compound; space group; theory; surface formation energy calculated within the random-phase approximation (RPA) [J m-2]
tetragonal Ru3Si; P4/mmm, #123; RPA on RPBE's orbitals, for r2SCAN's lowest face; 2.51